Computed values

PET-OMAD-S (machine-learned potential) run on B1 LaSe finished: conventional cell volume (Z = 4) = 218.2 Å³